Computed values

r2SCAN+rVV10 run on orthorhombic Zr3AlN (001)/cubic Cu (100), fit 3 finished: work of separation = 3.23 J/m², shortest distance across = 2.46 Å, contact potential = -0.786 eV
r2SCAN+U run on triclinic CsNp3O9 [P-1] finished: energy above hull = 0.0 meV/atom, density = 7.09 g/cm³
r²SCAN run on triclinic K2B4O7 [P-1] finished: lattice constant a = 6.505 Å, lattice constant b = 9.609 Å, lattice constant c = 10.410 Å, cell angle β = 77.35 degrees, cell angle γ = 78.81 degrees
vdW-DF-cx run on orthorhombic Ag10PtAu [Fmmm] finished: density of states within about 0.4 eV of the Fermi level = 0.273 states/eV per atom
r2SCAN+rVV10 run on rhombohedral Zr2IrCo3 [R-3m] finished: volume = 14.1 Å³ per atom
r²SCAN run on ErMoO4Br [P-1] finished: electron Frohlich coupling = 4.25, electron polaron binding = 192 meV, electron polaron mass = 5.1 m_e, mean longitudinal polar phonon = 42 meV
r2SCAN+rVV10 run on tetragonal Sn4S5 [I4/m] finished: volume = 24.0 Å³ per atom
rSCAN run on trigonal B4P2AsSb [P3m1] finished: computed band gap = 0.24 eV
r²SCAN run on MgInGa [Amm2] finished: electrons per atom (filled shells, Ga 4p) = 2.3, band centre from the Fermi level (filled shells, Ga 4p) = -3.28 eV
rev-vdW-DF2 run on tetragonal BaInGa3 [I-4m2], +2% biaxial strain in the (001) plane finished: density of states within about 0.2 eV of the Fermi level = 0.302 states/eV per atom, energy relative to the unstrained cell = 4.000 meV/atom, mean in-plane stress, positive in tension = 1.284 GPa
r²SCAN run on monoclinic SrP2O6 [P21/c] finished: elastic constant (C46) = 2.4 GPa
HSE06 run on high-temperature cubic RbClO4 finished: computed band gap = 7.23 eV